Compound & Symmetry & Theory & Formation energy [eV/atom] \\
\hline
RbKCrO$_{3}$ & No. 2 & r2SCAN+U & -2.02 \\